Computed values

Calculations on Ti3Co2In3 (No. 189) with r2SCAN + SOC yield an orbital magnetic moment of cobalt with spins along c of 0.049 μB and an orbital moment μL of Co for spins parallel to the a axis of 0.049 μB.
With r2SCAN + SOC, we obtain for YCo2Ni (No. 166) an orbital magnetic moment of cobalt with spins along c of 0.077 μB and an orbital moment μL of Co for spins parallel to the a axis of 0.063 μB.
Calculations on Zr2MnIr (No. 123) with r2SCAN + SOC yield an orbital moment μL of Zr for spins parallel to the a axis of -0.006 μB.
Calculations on V2Ni3Si (No. 166) with r2SCAN + SOC yield an orbital magnetic moment of vanadium with spins along c of -0.009 μB, an orbital magnetic moment of nickel with spins along c of 0.005 μB, an orbital moment μL of V for spins parallel to the a axis of -0.006 μB and an orbital moment μL of Ni for spins parallel to the a axis of 0.005 μB.